crystal	space group	method	energy above hull [meV/atom]	cohesive energy [eV/atom]	density [g/cm³]	formation energy with spin-orbit coupling [eV/atom]
Rb4Mg3SnCl12	Im-3m, No. 229	r²SCAN+rVV10	33	3.52	2.98	-2.118